monoclinic SnN2Se2 in No. 12, (001) face, Se termination above Sn and, on the other side, N termination above N by r²SCAN+rVV10 → mean surface energy 0.075 J/m², cleavage energy 9.3 meV/Å², mean tensile surface stress averaged over directions 0.0 N/m
3R-MoSeS, electrons by HSE06 + spin-orbit coupling → Seebeck coefficient at 900 K (doping 1e+18 per cm³) -768 μV/K, Seebeck coefficient at 900 K (doping 1e+19 per cm³) -574 μV/K, Seebeck coefficient at 900 K (doping 1e+20 per cm³) -376 μV/K, Seebeck coefficient at 900 K (doping 1e+21 per cm³) -187 μV/K